DFT results

| formula | symmetry | theory | remark | result | lab value |
|---|---|---|---|---|---|
| NaRuF4 | Fdd2 | r2SCAN meta-GGA | - | largest local moment 0.62 Bohr magnetons; net magnetization 0.00 T; energy by which FM order is favored over the best competing order -4 meV per magnetic atom | - |
| Zn2CoO4 | Imma | DFT (PBE) | - | largest local moment 0.53 Bohr magnetons; net magnetization 0.00 T; unsigned degree of spin polarisation at E_F 0.0 %; energy by which FM order is favored over the best competing order -2 meV per magnetic atom | - |
| vanadium ferrite (Fe2VO4) | R3m | r²SCAN+U | - | largest local moment 3.72 Bohr magnetons; net magnetization 0.77 T; energy by which FM order is favored over the best competing order -73 meV per magnetic atom | Fe2VO4 (spinel, Fd-3m): saturation moment per atom 0.103 μB (4.2 K) |
| Sr2MnO3Cl | P4/nmm | r²SCAN+U | the magnetic order is undecided | largest local moment 3.36 Bohr magnetons; net magnetization 0.42 T; unsigned degree of spin polarisation at E_F 100 %; energy by which FM order is favored over the best competing order 0.0 meV per magnetic atom | - |
| L21 Ni2MnAl | - | r2SCAN meta-GGA | - | largest local moment 3.63 Bohr magnetons; net magnetization 1.16 T; unsigned degree of spin polarisation at E_F 56 %; energy by which FM order is favored over the best competing order 48 meV per magnetic atom | - |
| YBeB | P-6m2 | r2SCAN meta-GGA | - | largest local moment 0.11 Bohr magnetons; net magnetization 0.09 T; unsigned degree of spin polarisation at E_F 34 %; energy by which FM order is favored over the best competing order 39 meV per magnetic atom | - |
| ferrous metasilicate (FeSiO3) | P-1 | r²SCAN+U | - | largest local moment 3.41 Bohr magnetons; net magnetization 0.00 T; energy by which FM order is favored over the best competing order -9.3 meV per magnetic atom | - |
| PbMnO(BO3) | Pnma | r²SCAN+U | - | largest local moment 3.33 Bohr magnetons; net magnetization 0.53 T; energy by which FM order is favored over the best competing order 4 meV per magnetic atom | - |
| CsNiF4 | P4/n | r²SCAN+U | the magnetic order is undecided | largest local moment 1.01 Bohr magnetons; net magnetization 0.12 T; energy by which FM order is favored over the best competing order 0.0 meV per magnetic atom | - |
| MnPd2 | Pnma | DFT (PBE) | - | largest local moment 3.89 Bohr magnetons; net magnetization 0.00 T; unsigned degree of spin polarisation at E_F 0.0 %; energy by which FM order is favored over the best competing order -121 meV per magnetic atom | ordered moment 4 μB (orthorhombic, powder, for Mn, sample with 32 at% Mn, neutron diffraction) |
| NiMn3O5 | Cmcm | r²SCAN+U | - | largest local moment 4.00 Bohr magnetons; net magnetization 0.00 T; energy by which FM order is favored over the best competing order -19 meV per magnetic atom | - |
| CsVI3 | P63/mmc | DFT (PBE) | - | largest local moment 2.52 Bohr magnetons; net magnetization 0.00 T; energy by which FM order is favored over the best competing order -100 meV per magnetic atom | ordered moment 1.6 μB (CsNiCl3 type, for V, extrapolated to 0 K) |